Calculated properties

crystal; space group; case; theory; remark; result
Ga5AlP4As2; P3m1; -1% uniaxial strain along [11-20]; HSE; -; "cell parameter a 3.911 Å; c 19.52 Å; ρ_calc 4.198 g/cm^3; average distance from each atom to its closest neighbor 2.345 Å; shortest center-to-vertex distance in the Al coordination polyhedron 2.397 Å; longest Al bond length in the first coordination shell 2.526 Å"
zinc-blende GaAs; F-43m; O on As's site next to Si on Ga's site; HSE; -; "metastable trap level E_t − E_v (2+/+) 0.87 eV; metastable trap depth E_c − E_t (2+/+) 0.48 eV; metastable trap level E_t − E_v (+/0) 0.33 eV; metastable donor ionization energy (+/0) 1.02 eV"
Fe2(SO4)3; R-3; at 300 K; r²SCAN+U; -; median heat-carrier speed 2.4 km/s
RuTa6V5; Immm, no. 71; -; r²SCAN; -; calculated electronic band gap E_g with SOC included 0.00 eV
La2PdRh2; Immm, no. 71; -; r²SCAN; -; "4d-projected electron count per Pd site in the occupied bands 9.3; normalized first moment of the occupied Pd 4d projected density of states about E_F -2.86 eV"
Al7Ba2Si(112) surface; P-4m2, no. 115; top layer 2 Al, then Ba2Al3Si; r²SCAN; -; surface energy σ 0.73 J/m²
CaCu2In(001) surface; Pmma, no. 51; 7.2 Å thin film; HISS; -; density of states N(E) averaged over approximately E_F ± 0.2 eV 0.506 states/eV per atom
Ta3Sn; Pm-3n; at 600 K; r²SCAN; -; "wavenumber below which vibrational modes carry 50% of the heat current 66 cm-1; wavenumber below which vibrational modes carry 90% of the heat current 142 cm-1"
melt-quenched amorphous GeO2; -; Nb_Ge defect; HSE; "this method failed its lab check; a learned potential made the glass; often metastable"; σ[ε(0/-1)] over sites, level referenced to the VBM 0.86 eV
ScSrZn2; P4/mmm, no. 123; -; r²SCAN; -; "Bader partial charge averaged over Sr sites 1.22 e; Bader partial charge averaged over Sc sites 1.43 e; Bader partial charge averaged over Zn sites -1.33 e"
Ag6MgPd2(100) surface; C2/m, no. 12; 11.5 Å thin film; EAM (force field); -; surface energy σ 1.17 J/m²
Rb2SnTe4Zn; I-42m, no. 121; -; r²SCAN+rVV10; -; "5p-projected electron count per Sn site in the occupied bands 2.3; 5s-projected electron count per Te site in the occupied bands 1.8; normalized first moment of the occupied Te 5s projected density of states about the VBM -10.28 eV; 5p-projected electron count per Te site in the occupied bands 4.8; normalized first moment of the occupied Te 5p projected density of states about the VBM -1.56 eV"
Ba2Au6GaAl; C2/m; -; r²SCAN; -; "interband contribution to ε_2 at 3 eV 7.0; interband contribution to ε_2 at 5 eV 4.7"
Pt8Cu2Au; C2/m; -; r²SCAN; -; worst-axis ρ_0λ 15.6 ×10⁻¹⁶ Ω m²
AlCuP4; P2_1/c, no. 14; -; r²SCAN; -; V/N 18.9 Å³ per atom
CaMgO2; R-3m, no. 166; -2.4% equibiaxial strain in (0001), other strain components zero; HSE06+BSE; -; "binding energy E_bind of the lowest momentum-direct exciton 0.513 eV; energy of the lowest optically active exciton 6.001 eV; BSE refractive index at 589 nm 1.952"
CdO6Rb2Se2; R-3m, no. 166; Vac_Cd defect, growth conditions most conducive to defect formation; r²SCAN with HSE06 band edges; further charges may be stable; "E_f(q = +3, E_F = E_VBM) 2.80 eV; E_f(q = +2, E_F = E_VBM) 2.81 eV; E_f(q = +1, E_F = E_VBM) 3.22 eV; E_f(q = 0, E_F = E_VBM) 3.86 eV; E_f(q = -1, E_F = E_VBM) 4.01 eV; E_f(q = -2, E_F = E_VBM) 6.04 eV"
As2In4PSb; P-4m2, no. 115; -; HSE; -; calculated E_g 0.35 eV
CrCm2O6; C2/c, no. 15; -; r²SCAN; -; CBM effective mass 5.60 m₀
CaMg3O4; Cmmm, no. 65; T/K = 300; r²SCAN; -; "wavenumber below which vibrational modes carry 50% of the heat current 143 cm-1; wavenumber below which vibrational modes carry 90% of the heat current 359 cm-1"
3C-silicon carbide; F-43m, no. 216; Sb_Si defect, growth conditions most conducive to defect formation; r²SCAN with HSE06 band edges; further charges may be stable; defect formation energy at mid-gap 2.54 eV
Ga2SrZn6; P4/mmm, no. 123; -; r²SCAN; -; worst-axis ρ_0λ 13.6 ×10⁻¹⁶ Ω m²
AlGa2O6Sc; C2/m, no. 12; -; HSE; -; formation energy -2.56 eV atom⁻¹
CaIrP; P-6m2, no. 187; -; GGA-PBEsol; -; minimum optical phonon frequency ω_min at the Γ point (imaginary modes negative) 137.8 cm-1
Na3O12PSi2Ti2; Cc, no. 9; -; the Bethe-Salpeter equation (on r²SCAN's bands); -; "BSE binding energy of the lowest singlet exciton 1.485 eV; E(S_1) − E(T_1) 189.4 meV; polarization-maximized oscillator strength of the lowest bright excitonic transition 0.5 per nm³; total oscillator strength of the first bright excitonic transition 0.176 per nm³; energy difference ΔE between the first non-dark singlet state and the lowest singlet state 120 meV; energy of the first bright exciton relative to the lowest singlet 469 meV"
dimolybdenum nitride (001) (I4_1/amd)/tetraindium triselenide (010) (Pnnm); -; -; r²SCAN+rVV10; this method failed a lab check: work of separation; ideal work of separation (W_sep) 0.98 J/m²
Ca4Pb3Tl; Im-3m, no. 229; -; GGA-PBEsol; -; "elastic shear modulus 9 GPa; E 26 GPa"
B6N4O3; P6_3/m, no. 176; -; r²SCAN; -; net spin moment 0.00 μB/atom
GdS3Tl3; P2_1/m, no. 11; -; r²SCAN+rVV10; -; V/N 28.8 Å³ per atom
Co2FeTi3; P4/mmm, no. 123; -; r²SCAN; -; "saturation magnetization 0.27 T; spin polarisation P(E_F) 61 %"
trirutile magnesium tantalate; -; Vac_Ta defect; HSE; further charges may be stable; "trap level E_t − E_v (0/5−) 1.62 eV; trap depth E_c − E_t (0/5−) 2.78 eV"
Cl3H6O6Rb3Te; R-3c, no. 167; -; r²SCAN; -; CBM effective mass 0.96 m₀